DFT results

PBEsol gives TiBiO3 [Pm-3m] a ν (Hill average) of 0.388, a polycrystalline P-wave velocity of 5.523 km/s, a polycrystalline shear wave velocity of 2.363 km/s and a θD from elastic constants of 346.8 K.

PBEsol gives MgTi3N [Pm-3m] a ν (Hill average) of 0.253, a polycrystalline P-wave velocity of 7.983 km/s, a polycrystalline shear wave velocity of 4.593 km/s and a θD from elastic constants of 625.6 K.